First-principles data

## tetragonal Ba-La-Sn compound BaLaSn (I4/mmm)
r²SCAN results
bulk modulus: 30 GPa

## cubic RhAsTe (P213)
DFT-LDA results
lowest optical phonon at the zone centre (negative if imaginary): 101.5 cm⁻¹
birefringence (extraordinary less ordinary index): 0.000

## tetragonal MgVO2 (magnesium vanadium oxide) (P4/mmm), temperature: 300
Boltzmann equation in the hybrid HSE06 results
remark: without scattering by spins
mean lattice thermal conductivity in HSE06 at 300 K: 39.8 W/(m K)
lattice thermal conductivity in its worst direction at 300 K by the Boltzmann equation in HSE06: 35.14 W/(m K)
ratio of the best direction's lattice thermal conductivity to the worst's at 300 K by the Boltzmann equation in HSE06: 1.20

## non-crystalline HfO2-Sc2O3-ZrO2 (15.6 mol% ZrO2 and 11.1 mol% Sc2O3, balance HfO2)
r²SCAN+rVV10 results
remark: a learned potential made the glass
density: 7.887 g/cm³
Young's modulus: 143.334 GPa
mean coordination of the cations: 6.288
mean bond length: 2.106 Å
formation energy: -3.737 eV/atom

## tetragonal Ti-Pt-Au-Cu compound TiPtAuCu (I-4m2), neutral Au vacancy (V_Au), simulation box of 32 atoms
SG4 results
density of states within about 0.4 eV of the Fermi level: 0.666 states/eV per atom

## cubic Nb-Cu compound NbCu3 (Pm-3m), using the NbRu3 cell parameters
PBEsol+SOC results
largest orbital moment on one atom, in size: 0.015 μB

## amorphous Ho0.7Hf0.3O1.65 on 4H-SiC
r²SCAN results
remark: a learned potential made the glass
insulator density: 8.696 g/cm³
insulator's optical permittivity: 3.855

## Ce2FeNiN (P4/mmm)
HSE results
energy of formation: -0.3 eV/atom

## HfIrGe2 (P4/nmm)
PET-OMat-S (machine-learned potential) results
lowest optical phonon at the zone centre (negative if imaginary): 66.09 cm⁻¹

## P4/mmm TiAlN2(001) [rock salt (100)] on R3m GeTe(11-20)
r²SCAN+rVV10 results
remark: this method failed a lab check: work of separation
work of separation: 1.34 J/m²

## monoclinic C10H7Cu3I2N2S (C2/m)
r²SCAN+rVV10 results
elastic constant (C11): 20.7 GPa
elastic constant (C12): 12.7 GPa
elastic constant (C13): 2.5 GPa
elastic constant (C22): 62.8 GPa
elastic constant (C23): 16.2 GPa
elastic constant (C33): 59.0 GPa

## monoclinic HAsO3 (metaarsenic acid) (P21/c)
r²SCAN+rVV10 results
mean electron mass: 0.53 m_e